Calculated properties

At the PBEsol+DMFT at 600 K with a fixed double counting, paramagnetic level, FeRu₂ (Cmcm) (double counting: fixed, bands: pbesol, kelvin: 600) shows a DMFT mass renormalization of 1.77, a Sommerfeld constant per formula unit calculated within DMFT of 12.8 mJ/(mol K²), a largest screened local moment along one axis from paramagnetic DMFT of 0.98 μB and a highest DMFT-calculated instantaneous local moment along the quantization axis of 2.13 μB. According to r2SCAN+rVV10, silver tungsten sulfide (P4̄2m) (at T = 300 K) has an a-axis lattice thermal conductivity of a single 100 nm grain of 1.9 W/m·K, a lattice thermal conductivity κ_L of an individual 100 nm crystallite along the b axis of 1.9 W/m·K and a grain-interior phonon thermal conductivity parallel to c at 100 nm grain size of 0.64 W/m·K. At the r²SCAN level, CuScBiCrO₆ (Cm) (remark: doubtful: two programs disagree under PBEsol) shows a lattice constant c of 5.107 Å and a lattice parameter β (conventional cell) of 119.9 °. According to r2SCAN+rVV10, rock-salt NbN (100) on a cubic ErNiSb (100) substrate (remark: this method failed a lab check: work of separation) has a separation work of 1.87 J m-2. At the r2SCAN with HSE06 band edges level, a Si-on-N substitution in barium nitride hydride (R3̄m) shows an E(3+/2+) - E_VBM of 1.12 eV and an E_CBM - E(3+/2+) of 0.86 eV. At the r2SCAN+rVV10 shifted to the HSE06 gap level, Ca₂TeBr₂ (P3̄m1) shows a refractive index n (λ → ∞) of 2.04, an ε_∞ of 4.16, an index of refraction at 589 nm of 2.12, a long-wavelength Δn of 0.038, a double refraction for 589 nm light of 0.052 and an Abbe number V_d of 17. According to r2SCAN+rVV10, Mg₆GaBi₃ (Pbam) has an E_form of -0.18 eV/atom. At the GAM level, KTl₂TaSe₄ (I4̄2m) (lattice fixed to that of RbTl₂TaSe₄) shows a hole eff. mass (directional harmonic avg.) of 1.247 m₀, an elastic modulus C11 of 36.19 GPa, an elastic modulus C12 of 5.33 GPa, an elastic modulus C13 of 6.50 GPa and an elastic modulus C33 of 18.07 GPa. According to r2SCAN+rVV10, RbLaSe₄ (P4/nbm) has a minimum Se–Se interatomic distance of 2.40 Å, a distance between the nearest lanthanum and selenium atoms of 3.11 Å and a distance between the nearest rubidium and selenium atoms of 3.54 Å. At the r2SCAN+SOC level, holes in SrIr₂B₂ (Fddd) (remark: The undoped crystal's own electrons and holes change the coefficient by 10 μV/K or more up to 10²¹ per cm³ at 300 K, up to 10²¹ at 600 K and up to 10²¹ at 900 K, and the second set's often at heavier doping and lower temperature too. Those values hang on the overlap, and on giving electrons and holes the same relaxation time. r2SCAN can close a real gap. HSE06 gives these bands no gap) shows a peak thermoelectric power factor per relaxation time at 300 K of 5.3 ×10¹⁰ W/(m K² s), a peak thermoelectric power factor per relaxation time at 600 K of 14 ×10¹⁰ W/(m K² s) and a peak thermoelectric power factor per relaxation time at 900 K of 20 ×10¹⁰ W/(m K² s). According to r²SCAN, CoRu4Ir4 (I4/mmm) (remark: metallic, and in good metals electrons carry most of the heat) has a Pugh's ratio B/G of 1.55, a longitudinal sound velocity v_L of 6.03 km s⁻¹, a v_t of 3.55 km s⁻¹, a Debye-averaged speed of sound of 3.94 km s⁻¹, a Debye temperature (Θ_D) of 492 K and a minimum lattice thermal conductivity of 1.3 W/m·K. At the r2SCAN+U level, BaTi₂O₄ (P4/mmm) shows a magnetic moment per atom of 0.00 Bohr magnetons per atom.